1. orthorhombic ordered CuTa0.5Nb1.5Sb3 [Fmm2]: r2SCAN unit cell volume (48 atoms) 950.2 Å³, volume per atom 19.80 Å³
2. Be4AlSi2C4N [P3m1]: r2SCAN volume of the unit cell 103.1 Å³, number of atoms in the cell 12, volume per atom 8.590 Å³
3. monoclinic Ti3Al8 [C2/m]: PET-OMat-S (machine-learned potential) unit cell volume (22 atoms) 352.7 Å³
4. In4GaBP6 [Cm]: LDA unit-cell volume 513.8 Å³, number of atoms in the cell 24
5. YbBiSb [Amm2]: PBE volume of the conventional unit cell (Z = 4) 346.1 Å³
6. orthorhombic Fe5Co6In [Immm]: r2SCAN unit cell volume (Z = 2) 288.7 Å³
7. RbNiSiO4 [Pna21]: PBE+U cell volume 456.4 Å³, number of atoms in the cell 28
8. monoclinic Si5GeC2Sn2 [Cm]: r2SCAN cell volume V 368.0 Å³, number of formula units Z 2
9. monoclinic PdPt5Ag2 [P2/m]: EAM (force field) unit cell volume 121.4 Å³, number of atoms in the cell 8
10. trigonal Mg2Cd2HgSe5 [P3m1]: PBE unit-cell volume 577.3 Å³, number of formula units Z 2, volume per atom 28.86 Å³
11. α-tungsten: rSCAN unit cell volume (2 atoms) 31.37 Å³
12. β-CdTeO3 [Pnma]: HSE06 unit cell volume 1228 Å³, number of atoms in the cell 80
13. HfTi3O8 [Cm]: SevenNet-l3i5+D3(BJ) (machine-learned potential) volume of the unit cell 304.0 Å³, number of atoms in the cell 24
14. orthorhombic VNiGeSi [Pmn2_1]: PET-OMat-S (machine-learned potential) volume of the conventional unit cell 104.1 Å³, number of formula units Z 2
15. orthorhombic ZrGe2SiO8 [Cmmm]: r2SCAN unit-cell volume 234.6 Å³, number of formula units Z 2
16. orthorhombic SrLaPt2Ge6 [Amm2]: HSE06 unit-cell volume 406.5 Å³, number of atoms in the cell 20
17. monoclinic Pd3Cd3Sb2 [Pm]: PBEsol cell volume 153.7 Å³, number of atoms in the cell 8
18. tetragonal HfZrTaO6 [I4mm]: MACE-MPA-0 (machine-learned potential) volume of the unit cell (Z = 2) 196.3 Å³
19. trigonal diyttrium carbide [P-3m1]: SOGGA unit cell volume 66.94 Å³, number of formula units Z 1
20. triclinic CsGaGeSeS3 [P1]: r2SCAN unit cell volume (7 atoms) 209.4 Å³, volume per atom 29.92 Å³
21. Mg3Y2Mn [P4/mmm]: MACE-MPA-0 (machine-learned potential) volume of the unit cell (Z = 1) 143.6 Å³
22. monoclinic SiSBr2 [C2/m]: vdW-DF volume of the conventional unit cell 462.4 Å³, number of atoms in the cell 16
23. orthorhombic VAg [Pmma]: vdW-DF volume of the unit cell 65.08 Å³, number of atoms in the cell 4, volume per atom 16.27 Å³
24. Bi12O16(AsO4) [I23]: r2SCAN conventional cell volume 1084 Å³, number of formula units Z 2